1. Ba₇Pd₅ (No. 12): linear response in r2SCAN electron-phonon coupling λ in r2SCAN, with any correction for spin-orbit coupling 0.26
2. Nb₅P₃ (No. 140), spin-orbit: if heavy: linear response in r2SCAN electron-phonon coupling λ in r2SCAN, with any correction for spin-orbit coupling 1.20